First-principles data

Ca2InGa6 in P-3m1 was studied in r2SCAN, where its absorptive part of the interband relative permittivity at 3 eV equals 17 and its absorptive part of the interband relative permittivity at 5 eV equals 4.3.

Within r2SCAN, MnFeIr4Ga2 in P4/mmm is found to have an absorptive part of the interband relative permittivity at 0.5 eV of 14, an absorptive part of the interband relative permittivity at 0.75 eV of 12, an absorptive part of the interband relative permittivity at 1 eV of 17, an absorptive part of the interband relative permittivity at 1.25 eV of 21, an absorptive part of the interband relative permittivity at 1.5 eV of 21 and an absorptive part of the interband relative permittivity at 2 eV of 22.

Within r2SCAN, Sc8PTe4S3 in R-3m is found to have an absorptive part of the interband relative permittivity at 0.5 eV of 62, an absorptive part of the interband relative permittivity at 0.75 eV of 24, an absorptive part of the interband relative permittivity at 1 eV of 8.4, an absorptive part of the interband relative permittivity at 1.25 eV of 7.0, an absorptive part of the interband relative permittivity at 1.5 eV of 8.2 and an absorptive part of the interband relative permittivity at 2 eV of 14.

Within r2SCAN, Y4TeSeS2 in P2/m is found to have an absorptive part of the interband relative permittivity at 0.5 eV of 75, an absorptive part of the interband relative permittivity at 0.75 eV of 31, an absorptive part of the interband relative permittivity at 1 eV of 15, an absorptive part of the interband relative permittivity at 1.25 eV of 12, an absorptive part of the interband relative permittivity at 1.5 eV of 13 and an absorptive part of the interband relative permittivity at 2 eV of 10.

Y2RuGe in P21/m was studied in r2SCAN, where its absorptive part of the interband relative permittivity at 0.5 eV equals 53, its absorptive part of the interband relative permittivity at 0.75 eV equals 44, its absorptive part of the interband relative permittivity at 1 eV equals 38, its absorptive part of the interband relative permittivity at 1.25 eV equals 35, its absorptive part of the interband relative permittivity at 1.5 eV equals 29 and its absorptive part of the interband relative permittivity at 2 eV equals 18.

Sr3Zn2In in P4/mmm was studied in r2SCAN, where its absorptive part of the interband relative permittivity at 0.5 eV equals 65, its absorptive part of the interband relative permittivity at 0.75 eV equals 36, its absorptive part of the interband relative permittivity at 1 eV equals 18, its absorptive part of the interband relative permittivity at 1.25 eV equals 13, its absorptive part of the interband relative permittivity at 1.5 eV equals 13 and its absorptive part of the interband relative permittivity at 2 eV equals 12.

ordered Hf0.5Ti0.5Pt3 in P4/mmm was studied in r2SCAN, where its absorptive part of the interband relative permittivity at 0.5 eV equals 22, its absorptive part of the interband relative permittivity at 0.75 eV equals 18, its absorptive part of the interband relative permittivity at 1 eV equals 27, its absorptive part of the interband relative permittivity at 1.25 eV equals 30, its absorptive part of the interband relative permittivity at 1.5 eV equals 25 and its absorptive part of the interband relative permittivity at 2 eV equals 38.

La8Ga2Bi in C2/m was studied in r2SCAN, where its absorptive part of the interband relative permittivity at 3 eV equals 11 and its absorptive part of the interband relative permittivity at 5 eV equals 5.3.

Y2Pd3Cu2 in C2/m was studied in r2SCAN, where its absorptive part of the interband relative permittivity at 0.5 eV equals 83, its absorptive part of the interband relative permittivity at 0.75 eV equals 60, its absorptive part of the interband relative permittivity at 1 eV equals 42, its absorptive part of the interband relative permittivity at 1.25 eV equals 31, its absorptive part of the interband relative permittivity at 1.5 eV equals 20 and its absorptive part of the interband relative permittivity at 2 eV equals 13.

YMgPt4Al2 in R-3m was studied in r2SCAN, where its absorptive part of the interband relative permittivity at 0.5 eV equals 62, its absorptive part of the interband relative permittivity at 0.75 eV equals 55, its absorptive part of the interband relative permittivity at 1 eV equals 46, its absorptive part of the interband relative permittivity at 1.25 eV equals 41, its absorptive part of the interband relative permittivity at 1.5 eV equals 30 and its absorptive part of the interband relative permittivity at 2 eV equals 18.

Within r2SCAN, Sc8GeP3Se4 in R-3m is found to have an absorptive part of the interband relative permittivity at 3 eV of 8.3 and an absorptive part of the interband relative permittivity at 5 eV of 9.5.

Within r2SCAN, Mn2CoNi in P4/mmm is found to have an absorptive part of the interband relative permittivity at 0.5 eV of 27, an absorptive part of the interband relative permittivity at 0.75 eV of 34, an absorptive part of the interband relative permittivity at 1 eV of 31, an absorptive part of the interband relative permittivity at 1.25 eV of 25, an absorptive part of the interband relative permittivity at 1.5 eV of 24 and an absorptive part of the interband relative permittivity at 2 eV of 17.

Within r2SCAN, EuSn3 in Pm-3m is found to have an absorptive part of the interband relative permittivity at 0.5 eV of 143, an absorptive part of the interband relative permittivity at 0.75 eV of 103, an absorptive part of the interband relative permittivity at 1 eV of 80, an absorptive part of the interband relative permittivity at 1.25 eV of 57, an absorptive part of the interband relative permittivity at 1.5 eV of 43 and an absorptive part of the interband relative permittivity at 2 eV of 25.

La2Ag2Au3 in Cmcm was studied in r2SCAN, where its absorptive part of the interband relative permittivity at 0.5 eV equals 73, its absorptive part of the interband relative permittivity at 0.75 eV equals 56, its absorptive part of the interband relative permittivity at 1 eV equals 38, its absorptive part of the interband relative permittivity at 1.25 eV equals 29, its absorptive part of the interband relative permittivity at 1.5 eV equals 22 and its absorptive part of the interband relative permittivity at 2 eV equals 13.

Sr2AgIn in Fm-3m was studied in r2SCAN, where its absorptive part of the interband relative permittivity at 3 eV equals 6.4 and its absorptive part of the interband relative permittivity at 5 eV equals 5.2.

Within r2SCAN, BaMg2Pd2Ga2 in R-3m is found to have an absorptive part of the interband relative permittivity at 3 eV of 6.3 and an absorptive part of the interband relative permittivity at 5 eV of 4.6.

Within r2SCAN, HfMnCu4 in F-43m is found to have an absorptive part of the interband relative permittivity at 0.5 eV of 44, an absorptive part of the interband relative permittivity at 0.75 eV of 45, an absorptive part of the interband relative permittivity at 1 eV of 34, an absorptive part of the interband relative permittivity at 1.25 eV of 27, an absorptive part of the interband relative permittivity at 1.5 eV of 23 and an absorptive part of the interband relative permittivity at 2 eV of 22.

Ni2RhZnN in P4/mmm was studied in r2SCAN, where its absorptive part of the interband relative permittivity at 0.5 eV equals 21, its absorptive part of the interband relative permittivity at 0.75 eV equals 41, its absorptive part of the interband relative permittivity at 1 eV equals 24, its absorptive part of the interband relative permittivity at 1.25 eV equals 23, its absorptive part of the interband relative permittivity at 1.5 eV equals 14 and its absorptive part of the interband relative permittivity at 2 eV equals 13.

Within r2SCAN, SrCa2Rh6P6 in Immm is found to have an absorptive part of the interband relative permittivity at 3 eV of 11 and an absorptive part of the interband relative permittivity at 5 eV of 6.1.

Within r2SCAN, Sc3ZrPt2 in Pmc2_1 is found to have an absorptive part of the interband relative permittivity at 3 eV of 10 and an absorptive part of the interband relative permittivity at 5 eV of 11.

Within r2SCAN, ZrAgZn14 in Amm2 is found to have an absorptive part of the interband relative permittivity at 3 eV of 17 and an absorptive part of the interband relative permittivity at 5 eV of 3.5.

Within r2SCAN, Sc3Ir4Si4 in Immm is found to have an absorptive part of the interband relative permittivity at 3 eV of 14 and an absorptive part of the interband relative permittivity at 5 eV of 9.6.

Within r2SCAN, Mo6AlGe in Pm-3 is found to have an absorptive part of the interband relative permittivity at 3 eV of 25 and an absorptive part of the interband relative permittivity at 5 eV of 13.

La2Ni6ZnGe in C2/m was studied in r2SCAN, where its absorptive part of the interband relative permittivity at 3 eV equals 10 and its absorptive part of the interband relative permittivity at 5 eV equals 6.9.